Calculated properties

[r2SCAN+rVV10] BaSrSb4 in Pm: imaginary dielectric function ε2 (interband only) at 3 eV = 15, imaginary dielectric function ε2 (interband only) at 5 eV = 7.9